Al in Fm-3m; PET-MAD-S 1.6 (machine-learned potential); unit cell volume (4 atoms): 63.72 Å³
KNaLi2Be4P4 in C2/m; PET-MAD-S 1.6 (machine-learned potential); volume of the conventional unit cell: 398.8 Å³; number of atoms in the cell: 24
NbKN2 in I-42d; PBE; conventional cell volume: 300.2 Å³; number of formula units Z: 4
Co4LaCaAs4 in P4/mmm; r2SCAN (remark: doubtful); unit cell volume: 167.7 Å³; number of formula units Z: 1